We ran PET-OMat-S (machine-learned potential) on YCo4Ga (F-43m) and found that its cell volume V (24 atoms) is 330.8 Å³.
When InMoO3 (indium molybdenum oxide) (P-1) is calculated with r2SCAN+U, the cell volume V (Z = 2) is 129.2 Å³.
When rhombohedral ScCuO2 is calculated with DFT (PBEsol), the cell volume V (hexagonal axes, Z = 3) is 150.4 Å³.
We ran r2SCAN meta-GGA on intermetallic SrCa2Au3 (P4/mmm) and found that its cell volume V (6 atoms) is 148.2 Å³.
When FeCr2O4 (iron chromium oxide) (Fd-3m) is calculated with r2SCAN meta-GGA, the cell volume V is 583.0 Å³ and the number of formula units Z is 8.
When V4SnTe8 (vanadium tin telluride) (F-43m) is calculated with r2SCAN meta-GGA (remark: doubtful), the cell volume V is 1472 Å³ and the number of atoms in the cell is 52.
When Ti2Ge3 (titanium germanide) (Cmce) is calculated with r2SCAN meta-GGA, the cell volume V is 670.8 Å³ and the number of formula units Z is 8.
When K2NaPb2Cl8 (potassium sodium lead chloride) (P-1) is calculated with DFT (PBEsol) (remark: doubtful: it relaxed to a cell whose proportions differ from the given one's by over 8%), the cell volume V (Z = 1) is 465.5 Å³.
When ZnGa2SiP4 (Pmc2_1) is calculated with r2SCAN+rVV10, the cell volume V is 621.4 Å³ and the number of atoms in the cell is 32.
When Pb2Os(CN)6 (P-3) is calculated with r2SCAN+rVV10, the cell volume V is 248.2 Å³, the number of formula units Z is 1 and the volume per atom is 16.55 Å³.
When Y2VAsO8 (I-4m2) is calculated with mBEEF, the cell volume V is 320.8 Å³ and the number of atoms in the cell is 24.
When intermetallic Pd5Au (P4/mmm) is calculated with EAM (force field), the cell volume V (6 atoms) is 90.59 Å³.
When intermetallic PtCu2Al6 (Immm) is calculated with r2SCAN meta-GGA, the cell volume V (Z = 2) is 292.5 Å³.
When SnVF5 (Immm) is calculated with r2SCAN+U, the cell volume V is 227.1 Å³, the number of atoms in the cell is 14 and the volume per atom is 16.22 Å³.
When WVS4 (tungsten vanadium sulfide) (P-6m2) is calculated with PBE+D3(BJ), the cell volume V (6 atoms) is 101.6 Å³ and the volume per atom is 16.93 Å³.
We ran HISS on Mg4Ag4Bi3Sb (I4mm) and found that its cell volume V (Z = 2) is 558.7 Å³.
When RbCaH3 (Pm-3m) is calculated with SCAN, the cell volume V is 92.06 Å³ and the number of atoms in the cell is 5.
We ran HSE06 hybrid DFT on InS9 (P-3) and found that its cell volume V (20 atoms) is 603.6 Å³.
When CsRbSnI6 (cesium rubidium tin iodide) (P-4n2) is calculated with r2SCAN+rVV10, the cell volume V is 769.0 Å³, the number of atoms in the cell is 18 and the volume per atom is 42.72 Å³.
When intermetallic Y3Au4Zn2 (Amm2) is calculated with r2SCAN meta-GGA, the cell volume V (18 atoms) is 374.6 Å³.
When ZrTaF6 (zirconium tantalum fluoride) (Fm-3m) is calculated with PET-OMat-S (machine-learned potential), the cell volume V (Z = 4) is 593.4 Å³.
We ran HSE06 hybrid DFT on AuAsO4 (I-4) and found that its cell volume V is 166.7 Å³ and its number of atoms in the cell is 12.
When MgIr3Al2 (Cmmm) is calculated with r2SCAN meta-GGA, the cell volume V is 164.6 Å³ and the number of atoms in the cell is 12.
We ran r2SCAN+rVV10 on Tm4PbPo4 (C2/m) and found that its cell volume V (18 atoms) is 588.2 Å³ and its volume per atom is 32.68 Å³.
When InBiS (indium bismuth sulfide) (C2/m) is calculated with BEEF-vdW, the cell volume V (Z = 4) is 405.2 Å³.
When rutile HfO2 is calculated with DFT (PBEsol), the cell volume V (Z = 2) is 74.02 Å³.
When Zn3P2 (zinc phosphide) (Pn-3m) is calculated with PET-OMat-S (machine-learned potential), the cell volume V is 187.0 Å³, the number of atoms in the cell is 10 and the volume per atom is 18.70 Å³.
We ran r2SCAN meta-GGA on LaN (F-43m) and found that its cell volume V is 176.1 Å³ and its number of atoms in the cell is 8.
We ran PET-OMAD-S (machine-learned potential) on Ti2Sn (P63/mmc) and found that its cell volume V is 106.0 Å³ and its number of formula units Z is 2.
We ran r2SCAN meta-GGA on NiPtGeSi (Pmn2_1) and found that its cell volume V is 114.3 Å³ and its number of atoms in the cell is 8.
We ran MACE-MPA-0 (machine-learned potential) on AlCNi3 (Pm-3m) and found that its cell volume V is 53.45 Å³ and its number of atoms in the cell is 5.
When KHgF3 (Pm-3m) is calculated with SevenNet-l3i5 (machine-learned potential), the cell volume V (5 atoms) is 96.89 Å³ and the volume per atom is 19.38 Å³.